Simulation summary

Crystal, Symmetry, Method, Result
ZrTiMo2Si2, P4mm, GGA-PBEsol, unit cell volume 95.88 Å³; number of formula units Z 1; volume per atom 15.98 Å³
RbLuZnSe3, Cmcm, r²SCAN, conventional cell volume (Z = 4) 672.0 Å³
MnFe2Se3, I-4m2, r²SCAN, conventional cell volume 280.2 Å³; number of atoms in the cell 12; volume per atom 23.35 Å³
cubic ScPb2TaO6, Fm-3m, MACE-MPA-0+D3(BJ) (machine-learned potential), conventional cell volume 544.6 Å³; number of atoms in the cell 40; volume per atom 13.62 Å³
CuTe2Cl, P2_1/c, PET-OMat-S+D3(BJ) (machine-learned potential), unit-cell volume (16 atoms) 405.8 Å³
KLaNi4As4, P4/mmm, r²SCAN, cell volume V 189.0 Å³; number of atoms in the cell 10; volume per atom 18.90 Å³
Ba2BiTaO6, P4/mmm, r²SCAN, unit-cell volume (Z = 1) 158.4 Å³
CaNb2O(P4O13)(P2O7), C2/m, r²SCAN, volume of the unit cell 1754 Å³; number of atoms in the cell 120
SrCaO4, P2/c, SCAN+rVV10, unit cell volume 164.8 Å³; number of formula units Z 2
HgZnTe2, Pna21, HSE06, conventional cell volume 511.7 Å³; number of formula units Z 4; volume per atom 31.98 Å³
KBa2In3Br8, P1, r²SCAN+rVV10, volume of the unit cell 469.0 Å³; number of atoms in the cell 14; volume per atom 33.50 Å³
EuB2O4, Pbcn, HSE06, unit cell volume 350.8 Å³; number of formula units Z 4
HfAu2In, Fm-3m, HISS, volume of the conventional unit cell 304.2 Å³; number of formula units Z 4; volume per atom 19.01 Å³
Ca3TeO6, P-31c, r²SCAN, volume of the unit cell (20 atoms) 286.8 Å³; volume per atom 14.34 Å³
WMoN, R3m, MACE-MPA-0 (machine-learned potential), cell volume (hexagonal axes) 107.3 Å³; number of atoms in the cell 9
Tl3In5S8, Cc, r²SCAN, cell volume (64 atoms) 1813 Å³